First-principles data

Formula; Space group; Method; Result
VAu4; Fmmm, orthorhombic; r²SCAN; cell volume V (20 atoms) 332.7 Å³
HfNbTiN3; I4mm, tetragonal; GGA-PBEsol; volume of the conventional unit cell (12 atoms) 126.3 Å³
CuHfF2; P4/mmm, tetragonal; r²SCAN; "unit cell volume 240.3 Å³; number of formula units Z 4; volume per atom 15.02 Å³"
CuMoO3; P-6m2; r²SCAN; "cell volume V 78.45 Å³; number of atoms in the cell 5"
Al2InGaSe2S2; Cm, monoclinic; rev-vdW-DF2; "unit-cell volume 382.0 Å³; number of formula units Z 2"
beta-HGaO2; -; GGA-PBE; cell volume (Z = 2) 65.92 Å³
BaAl2O4; C2, monoclinic; rigid-ion Morse (force field); volume of the conventional unit cell (28 atoms) 413.5 Å³
BaSnS2; P2_1/c, monoclinic; rVV10; "volume of the unit cell 478.2 Å³; number of atoms in the cell 16; volume per atom 29.89 Å³"